Calculated properties

YHfB4 (space group Pmmm) was studied in r²SCAN, where its net magnetisation equals 0.00 μB per formula unit.
Within r²SCAN, La2Os2Zn (space group Immm) is found to have a net magnetisation of 0.00 μB per formula unit.